Simulation summary

When a substitutional Ti impurity at the Hf site complexed with a substitutional In impurity at the Hf site in monoclinic hafnium oxide is calculated with HSE06 (remark: the host may rearrange around In_Hf–Ti_Hf(+1); shallow levels aren't counted), the highest stable charge is 1 e.

We ran r2SCAN on wurtzite-stannite Cu2HgSiS4 (absolute temperature 300 K) and found that its median free path (heat carriers) is 110 nm, its median speed (heat carriers) is 2.0 km/s and its median lifetime (heat carriers) is 46 ps.